Calculated properties

r²SCAN+rVV10 run on 3R-niobium disulfide (space group R3m) finished: unit cell volume (hexagonal axes) = 176.5 Å³, number of atoms in the cell = 9, volume per atom = 19.61 Å³